{"compound": "RbK2Cu3Sb2", "space_group": "R-3m, rhombohedral", "method": "r²SCAN+rVV10", "energy above hull [meV/atom]": 77, "cohesive energy [eV/atom]": 2.86, "density [g/cm³]": 4.42, "formation energy with spin-orbit coupling [eV/atom]": -0.278}
{"compound": "BaCu4TiO(PO4)4", "space_group": "P4/nmm, tetragonal", "method": "r2SCAN", "energy above hull [meV/atom]": 0.0, "cohesive energy [eV/atom]": 5.31, "density [g/cm³]": 4.18}
{"compound": "InOAt", "space_group": "Pmmn, orthorhombic", "method": "r²SCAN+rVV10", "energy above hull [meV/atom]": 62, "density [g/cm³]": 7.50, "formation energy with spin-orbit coupling [eV/atom]": -1.141}
{"compound": "Ba2EuBiO6", "space_group": "P-1", "method": "r2SCAN", "energy above hull [meV/atom]": 0.0, "cohesive energy [eV/atom]": 5.03, "density [g/cm³]": 7.47, "formation energy with spin-orbit coupling [eV/atom]": -2.436}